DFT results

We ran PW91 on VPtSi [F-43m] (remark: another spin order may be lower) and found that its total magnetic moment per formula unit is 1.00 μB.